Simulation summary

With r2SCAN, we obtain for hexagonal Laves phase Cr2Ta an elastic constant (C11) of 387 GPa, an elastic constant (C12) of 201 GPa, an elastic constant (C13) of 188 GPa, an elastic constant (C33) of 412 GPa and an elastic constant (C44) of 73.6 GPa.
Calculations on AuNb4Ta3 (Pmmm) with r2SCAN yield an elastic constant (C11) of 268 GPa, an elastic constant (C12) of 157 GPa, an elastic constant (C13) of 158 GPa, an elastic constant (C22) of 252 GPa, an elastic constant (C23) of 144 GPa and an elastic constant (C33) of 295 GPa.
With r2SCAN+rVV10, we obtain for AlKRb2P2 (Ibam) an elastic constant (C11) of 32.8 GPa, an elastic constant (C12) of 12.1 GPa, an elastic constant (C13) of 8.0 GPa, an elastic constant (C22) of 39.8 GPa, an elastic constant (C23) of 15.7 GPa and an elastic constant (C33) of 59.0 GPa.
With r2SCAN, we obtain for Cu4Au4Al3 (I4/mmm) an elastic constant (C11) of 159 GPa, an elastic constant (C12) of 147 GPa, an elastic constant (C13) of 128 GPa, an elastic constant (C33) of 243 GPa, an elastic constant (C44) of 67.5 GPa and an elastic constant (C66) of 63.8 GPa.
Calculations on AlCr5Nb6 (Immm) with r2SCAN yield an elastic constant (C44) of 44.4 GPa and an elastic constant (C55) of 87.3 GPa.
With r2SCAN, we obtain for ZnTi4N2 (Cmcm) an elastic constant (C11) of 370 GPa, an elastic constant (C12) of 122 GPa, an elastic constant (C13) of 107 GPa, an elastic constant (C22) of 319 GPa, an elastic constant (C23) of 129 GPa and an elastic constant (C33) of 333 GPa.
With r2SCAN, we obtain for BiP4O12 (C2/c) an elastic constant (C44) of 24.1 GPa, an elastic constant (C55) of 37.7 GPa, an elastic constant (C66) of 35.9 GPa, an elastic constant (C15) of 12.2 GPa, an elastic constant (C25) of -6.7 GPa and an elastic constant (C35) of 11.5 GPa.
With r2SCAN+rVV10, we obtain for ZrInCuTe3 (P21/m) an elastic constant (C44) of 20.5 GPa, an elastic constant (C55) of 15.4 GPa, an elastic constant (C66) of 15.6 GPa, an elastic constant (C15) of -1.6 GPa, an elastic constant (C25) of -1.4 GPa and an elastic constant (C35) of 15.1 GPa.
Calculations on Sr2Fe2O5 (Pbcm) with r2SCAN+U yield an elastic constant (C44) of 67.4 GPa, an elastic constant (C55) of 62.6 GPa and an elastic constant (C66) of 52.1 GPa.
With r2SCAN+U, we obtain for WMnO3F2 (Cmcm) an elastic constant (C11) of 274 GPa, an elastic constant (C12) of 72.1 GPa, an elastic constant (C13) of 65.4 GPa, an elastic constant (C22) of 131 GPa, an elastic constant (C23) of 72.0 GPa and an elastic constant (C33) of 100 GPa.
With r2SCAN+U, we obtain for SrFeSe2O8 (P-1) an elastic constant (C24) of 11.0 GPa, an elastic constant (C25) of -2.5 GPa, an elastic constant (C26) of 1.4 GPa, an elastic constant (C34) of -0.2 GPa, an elastic constant (C35) of -0.2 GPa and an elastic constant (C36) of 0.4 GPa.
With r2SCAN+rVV10, we obtain for Pd(BF4)2 (C2/m) an elastic constant (C46) of -6.5 GPa.